According to DFT (LDA), rhombohedral BaIrNiCu (No. 160) has an enthalpy of formation of -0.08 eV/atom.
At the PBEsol+D3(BJ) level, tetragonal K2SiN2 (No. 139) shows a calculated E_g of 0.62 eV.
At the DFT-r2SCAN level, orthorhombic YRh2Si4 (No. 62) shows a N_4d(E_F) of Y in states/(eV·Y atom) of 0.22, a N_4d(E_F) of Rh in states/(eV·Rh atom) of 0.14 and a N_3p(E_F) of Si in states/(eV·Si atom) of 0.13.
According to r2SCAN+rVV10, a random alloy of Ba1.476Ca1.524SnO (Pm-3m) has an enthalpy of formation of -1.69 eV/atom.
At the DFT-r2SCAN level, cubic Hf6Co7Ga16 (No. 225) shows a local magnetic moment on Hf of 0.09 Bohr magnetons.
According to r2SCAN+rVV10, Ba4SI4 (C2/m) has an Im ε_inter at ħω = 3 eV of 0.40 and an Im ε_inter at ħω = 5 eV of 2.2.
According to PET-MAD-S 1.6+D3(BJ) (machine-learned potential), tetragonal Sn3SiO8 (No. 115) (2.5 GPa) has a frequency of the lowest Γ-point optical mode (negative values denote imaginary frequencies) of -252.5 1/cm.
According to r2SCAN+rVV10, orthorhombic Y6AuTe2 (No. 62) has a modulus of rigidity (G) of 31.0 GPa, a Young's modulus of 79.8 GPa, a Poisson's ratio ν of 0.29, a mass per unit volume of 6.39 g/cm³ and a bulk modulus of 62.5 GPa.
At the r2SCAN+rVV10 level, KTlNpCl6 (P-31c) shows an enthalpy of formation of -2.02 eV/atom.
At the r2SCAN+rVV10 level, β-gallia-structured Ga2O3(010) with an Au(001) overlayer (remark: this method failed a lab check: a work of adhesion's change between two substrates) shows an interfacial work of separation of 1.27 J/m^2, a W_ad (capped at 2γ_metal) of 1.27 J/m^2 and a θ_c of 95 °.
According to DFT-r2SCAN, Ca3Pt7Cu2 (R-3m) has a volume-specific absorption cross-section σ_abs/V of a small sphere in H₂O (400–700 nm) of 18 μm²/μm³ and a volume-specific absorption cross-section σ_abs/V of a small sphere in H₂O (700–1350 nm) of 3.9 μm²/μm³.
At the DFT-r2SCAN level, the (001) surface of CoNi3Pt2 (C2/m) (slab: large) shows an adsorption energy E_ads of O at the r2SCAN level of -0.49 eV.
According to r2SCAN+SOC, tetragonal La3Fe2Ge2N3 (No. 139) has a spin part of the magnetisation of 0.30 T.
According to DFT-r2SCAN, orthorhombic La3Ni2Ge3 (No. 63) has an enthalpy of formation of -0.80 eV/atom.
According to DFT-r2SCAN, the Mo vacancy next to Cl at the S position in molybdenite (MoS2) (No. 194) (remark: Cl_S–v_Mo(-3) may not be converged) has a (-2/-3) defect level above the top of the valence band of 1.08 eV.
According to DFT-r2SCAN, the (001) face of scheelite GdNbO4 (slab thickness = 11.0 Å) has a maximum local spin moment of 6.752 Bohr magnetons.
At the DFT-r2SCAN level, the neutral S vacancy (next to 2 Pt and 1 V) in monoclinic VPtS4 (No. 12) (36-atom simulation cell, with respect to the elemental phases) (remark: doubtful: it includes the strain energy of another functional's geometry) shows an E_f of 1.29 eV.
At the DFT-r2SCAN level, orthorhombic Y4RhPt3 (No. 25) shows an Im ε_inter at ħω = 3 eV of 13 and an Im ε_inter at ħω = 5 eV of 7.0.
According to DFT-HSE06, Cs2Zr(BO3)2 (R-3m) has a calculated E_g of 5.19 eV.
According to DFT-r2SCAN, Y2Mn3Fe (R-3m) (wavelength: 633, thickness: 10) has a b* (yellowness/blueness) of 2, a CIELAB chroma of 2, a solar absorptance of a flat surface of 44 % and a visible light transmission (VLT) at 10 nm film thickness of 28 %.
At the DFT-r2SCAN level, tetragonal Ir4Zn3Ga (No. 139) shows an elastic constant C11 of 391 GPa, an elastic constant C12 of 139 GPa, an elastic constant C13 of 183 GPa, an elastic constant C33 of 345 GPa, an elastic constant C44 of 126 GPa and an elastic constant C66 of 80.4 GPa.
According to DFT-r2SCAN, monoclinic Ba3Ga2Ge2 (No. 12) has a volume-specific absorption cross-section σ_abs/V of a small sphere in H₂O (400–700 nm) of 14 μm²/μm³ and a volume-specific absorption cross-section σ_abs/V of a small sphere in H₂O (700–1350 nm) of 6.2 μm²/μm³.
According to DFT-HSE06, Sb at the Zr position in monoclinic ZrO2 (No. 14) has a (+1/-1) defect level above the top of the valence band of 3.17 eV and a (+1/-1) defect level below the bottom of the conduction band of 2.08 eV.
At the PBEsol+DMFT at 600 K, paramagnetic level, hexagonal TcO3 (No. 191) shows a mass renormalisation factor within DMFT of 1.25, a γ per formula unit (DMFT) of 10.9 mJ/(mol K²), a largest equal-time local moment ⟨m_z²⟩^(1/2) from dynamical mean-field theory (DMFT) of 1.69 Bohr magnetons, a maximum persistent local magnetic moment along one axis in the paramagnetic state (DMFT) of 0.27 Bohr magnetons and a DMFT gap in the paramagnetic phase of 0.0 eV.
At the r2SCAN with HSE06 band edges level, Nb at the Zr position in reidite (ZrSiO4) (No. 88) shows a (+1/0) defect level above the top of the valence band of 3.35 eV, a (+1/0) defect level below the bottom of the conduction band of 2.63 eV and a (0/-1) defect level above the top of the valence band of 5.56 eV.
According to DFT-r2SCAN, cubic ZrCu2Zn (No. 225) has a modulus of rigidity (G) of 49.6 GPa, a Young's modulus of 133 GPa, a Poisson's ratio ν of 0.34, a mass per unit volume of 8.06 g/cm³, a bulk modulus of 137 GPa and a universal anisotropy index A^U of 0.84.
According to DFT-HSE06, orthorhombic MgFeO4 (No. 30) has a calculated E_g of 1.05 eV.
At the DFT-HSE06 level, the In vacancy next to Sn at the In position in monoclinic InGaZnO4 (No. 10) (compositionally ordered alloy) (remark: Sn_In–v_In(+2) can rearrange into a lower defect; the host may rearrange around Sn_In–v_In(+2); a lower state of Sn_In–v_In(+2) may be missing) shows a net spin moment at charge +2 of 2 Bohr magnetons.
At the DFT-r2SCAN level, TiPtIn (P-62m) shows a total magnetic moment per atom of 0.00 μB per atom.
At the r2SCAN+rVV10 level, monoclinic La6Sb2As3Te (No. 12) shows a Te 5s-band center vs. E_F (occupied states) of -11.78 eV, a Te 5p orbital occupancy per atom of 4.4 and a Te 5p-band center vs. E_F (occupied states) of -3.51 eV.
At the DFT-r2SCAN level, rhombohedral Ga3VO7 (No. 160) shows an enthalpy of formation of -2.20 eV/atom.
According to DFT-r2SCAN, rhombohedral Mn4Rh3Pt (No. 166) has a total magnetic moment per atom of 0.00 μB per atom.